When Tl2ScSbTe4 in P2/m is calculated with r2SCAN+rVV10, the hole mass (at 10° from the normal to the ab plane) is 0.18 m_e, the hole mass (along b) is 0.33 m_e and the hole mass (at 10° from a) is 0.37 m_e. When B2 CoFe in Pm-3m (+1.2% biaxial strain in the (110) plane) is calculated with DFT (PBEsol), the lowest optical phonon at the zone centre (negative if imaginary) is 238.3 cm⁻¹. We ran DFT (r2SCAN) on Cu2Hg3S4 in C2/c and found that its formation energy is -0.2 eV/atom. We ran hybrid DFT (HSE06) on Ag1 Al1 F6 in R$\bar{3}$, rhombohedral (remark: doubtful: the result may have an error that comes from the set-up or the analysis; without LO-TO splitting) and found that its highest zone-center phonon is 660 cm-1. When Au2 Rh1 Sc1 in P4/mmm, tetragonal (ε_[110] = -1.5%, uniaxial) is calculated with DFT (r2SCAN) (remark: without LO-TO splitting), the highest zone-center phonon is 224 cm-1. When Al2 Au2 Cu5 in C2/m, monoclinic is calculated with DFT (r2SCAN), the unscreened plasma energy of free electrons is 6.34 eV, the least unscreened plasma energy over polarisations is 5.36 eV, the lowest plasmon is 14.34 eV, the plasmonic quality −ε1/ε2 at 633 nm is 1.0, the sunlight absorbed by an opaque piece is 26 % and the daylight through a 10 nm film is 34 %. We ran r2SCAN + SOC on NbNiAs in Pnma (remark: The undoped crystal's own electrons and holes change the coefficient by 10 μV/K or more up to 10²¹ per cm³ at 300 K, up to 10²¹ at 600 K and up to 10²¹ at 900 K, and the second set's often at heavier doping and lower temperature too. Those values, of which some even have their sign reversed, hang on the overlap, and on giving electrons and holes the same relaxation time. r2SCAN can close a real gap. HSE06 gives these bands no gap) and found that its undoped Seebeck coefficient (c, 300 K) is 28 μV/K, its undoped Seebeck coefficient (c, 600 K) is 23 μV/K and its undoped Seebeck coefficient (c, 900 K) is 16 μV/K. We ran r2SCAN+rVV10 on beryllium selenate in P3$_{1}$21, trigonal and found that its lattice thermal conductivity in its best direction at 300 K by the Boltzmann equation in r2SCAN is 9.70 W/(m K).